First-principles data

DFT-r2SCAN run on Ba₂HfOsO₆ [Fm3̄m] finished: magnetic moment per formula unit = 2.0 μB
DFT-r2SCAN run on La2MoN3 [Immm] finished: net moment per formula unit = 0.00 μB
r2SCAN+rVV10 run on BiGa₂S₄ [P4/nnc] finished: total magnetic moment = 0.00 μB per formula unit
DFT-r2SCAN run on CoPd5Pt6 [Immm] finished: total magnetic moment per formula unit = 5.68 μB
DFT (LDA) run on Ag₂GaVTe₄ [I4̄] (remark: another spin order may be lower) finished: magnetic moment = 1.98 μB per formula unit
DFT-r2SCAN run on CdAsP [P4₁22] finished: total spin moment = 0.00 μB per formula unit
DFT-HSE06 run on UCo5Si3 [P4/mmm] (remark: another spin order may be lower) finished: magnetic moment = 7.09 μB/formula unit
DFT-HSE06 run on Cs₈TlPb₆BiO₁₂ [R3] finished: net magnetic moment = 0.00 μB per formula unit
DFT-r2SCAN run on Sc11Ni4In9 [Cmmm] finished: magnetic moment per formula unit = 0.76 μB
DFT-HSE06 run on cubic perovskite FeBiO₃ (remark: not the ground state) finished: magnetic moment = 0.00 μB per formula unit
DFT-r2SCAN run on IrAl₃ [P6₃/mmc] finished: magnetic moment = 0.00 μB per formula unit
DFT-r2SCAN run on In₂Hf₇N₈ [P3̄m1] finished: total spin moment per formula unit = 0.00 μB
DFT-r2SCAN run on Ca₅Y [Cm] finished: magnetic moment = 0.00 μB per formula unit
DFT-r2SCAN run on hexagonal trinickel nitride finished: net magnetic moment = 0.00 μB per formula unit
DFT-HSE06 run on Fe₂Co₃Ni₄ [C2/m] finished: net magnetic moment = 14.58 μB per formula unit
DFT-r2SCAN run on ZrZnGa₄Al₁₀ [P4/mmm] finished: net moment = 0.00 μB/formula unit
DFT-r2SCAN run on Mn₂Al₃Si₂ [I4/mmm] finished: total spin moment per formula unit = 0.00 μB
DFT-r2SCAN run on Ni₂Pd₃ [C2/c] finished: net magnetic moment = 2.74 μB per formula unit
DFT-r2SCAN run on Ta₂CoIr₅ [Amm2] finished: magnetic moment = 0.00 μB per formula unit
r2SCANh run on TmCuSe₂ [P3m1] (remark: 4f moments left out) finished: magnetic moment = 0.00 μB per formula unit
DFT-HSE06 run on Ti₂TeO₆ [Pbcn] finished: magnetic moment = 0.00 μB/formula unit
r2SCAN+rVV10 run on CoIr₂Zn₅ [Pbam] finished: net magnetic moment = 1.16 μB per formula unit
r2SCAN+rVV10 run on RbAs [P2₁/c] finished: total magnetic moment = 0.00 μB/formula unit
DFT-r2SCAN run on AcPt [Pnma] finished: total magnetic moment = 0.00 μB/formula unit
DFT-r2SCAN run on LaYCo₃ [Cmcm] finished: net moment per formula unit = 0.00 μB
DFT-r2SCAN run on MgB₂C₂ [P3̄m1] finished: net magnetisation per formula unit = 0.00 Bohr magnetons
DFT-r2SCAN run on ZrPdGa₂ [Cmcm] finished: total spin moment = 0.00 μB/formula unit
r2SCAN+rVV10 run on aluminium monotelluride [P6₃/mmc] finished: total spin moment = 0.00 μB per formula unit
r2SCAN+rVV10 run on CsRb₂AuGe₄ [Pmmn] finished: magnetic moment per formula unit = 0.00 μB
DFT-r2SCAN run on HfCoP [F4̄3m] finished: magnetic moment = 0.00 μB per formula unit
r2SCAN+U run on Li₂AcUF₈ [I4̄] finished: magnetic moment = 3.0 μB/formula unit
DFT-r2SCAN run on LiFe2Cr3O8 [R-3m] finished: total spin moment per formula unit = 1.00 μB